First-principles data

When Lu4As3Se (space group Cmmm, no. 65) is calculated with DFT (PBEsol), the energy of formation is -1.57 eV per atom.

When Br on Te's site in OsTe2 (space group Pnnm) is calculated with HSE06 hybrid DFT, the transition level above valence band (+1/0) is 0.58 eV, the transition level below conduction band (+1/0) is 0.54 eV, the transition level above valence band (0/-1) is 0.96 eV and the transition level below conduction band (0/-1) is 0.16 eV.

When cadmium diarsenide (CdAs2) (space group I4122, no. 98) (+1.6% uniaxial strain along [001], other dimensions held) is calculated with DFT-LDA, the lowest optical phonon at the zone centre (negative if imaginary) is 49.95 cm⁻¹.

We ran r2SCAN+rVV10 on BiIn3Te6 (space group R-3m) and found that its energy of formation is -0.34 eV per atom.

When ZnNiNa2O4 (space group P2/m, no. 10) (-2.4% uniaxial strain along [100]) is calculated with HSE06 hybrid DFT, the volume is 9.9 Å³ per atom.

We ran r2SCAN+U on MoWCr2Ba4O12 (space group R-3m, no. 166) and found that its electrons per atom (filled shells, Ba 5p) is 5.9, its band centre from the valence band top (filled shells, Ba 5p) is -11.95 eV, its electrons per atom (filled shells, Cr 3d) is 4.1, its band centre from the valence band top (filled shells, Cr 3d) is -3.38 eV, its electrons per atom (filled shells, W 5d) is 3.0 and its band centre from the valence band top (filled shells, W 5d) is -6.15 eV.

We ran r2SCAN shifted to the HSE06 gap with spin–orbit coupling on K3LaBi2S6 (space group C2/m) and found that its refractive index at long wavelengths is 2.59, its electronic permittivity is 6.71, its refractive index at 589 nm is 2.92, its birefringence at long wavelengths is 0.232, its birefringence at 589 nm is 0.368 and its onset of direct absorption at 1 per μm is 2.56 eV.

When Sn2NiTi6 (space group P-62m, no. 189) is calculated with r2SCAN meta-GGA, the states at Fermi level with spin-orbit coupling is 0.57 per eV per atom.

We ran r2SCAN meta-GGA on PtCa4O6 (space group R-3c, no. 167) and found that its mean Bader charge (Ca) is 1.57 e, its mean Bader charge (Pt) is 1.42 e and its mean Bader charge (O) is -1.28 e.

When RhSbTe (space group P213, no. 198) (temperature: 300) is calculated with Boltzmann equation in r2SCAN, the mean lattice thermal conductivity at 300 K by the Boltzmann equation in r2SCAN is 16.40 W/(m K), the lattice thermal conductivity in its worst direction at 300 K by the Boltzmann equation in r2SCAN is 16.40 W/(m K), the ratio of the best direction's lattice thermal conductivity to the worst's at 300 K by the Boltzmann equation in r2SCAN is 1.00, the mean width of the phonons, as a share of their frequency, at 300 K by the Boltzmann equation in r2SCAN is 0.24 % and the share of the lattice thermal conductivity that is tunnelling between modes at 300 K by the Boltzmann equation in r2SCAN is 1.00 %.

We ran r2SCAN meta-GGA on SnCuLaSe2S (space group Cmcm, no. 63) and found that its density is 5.73 g/cm³.

When Ni_{Zr} in Zr2CaTeO8 (space group Cmmm, no. 65) is calculated with DD-RSH-CAM, the transition level above valence band (-1/-2) is 2.32 eV, the transition level below conduction band (-1/-2) is 3.14 eV, the transition level above valence band (-2/-4) is 4.35 eV and the transition level below conduction band (-2/-4) is 1.11 eV.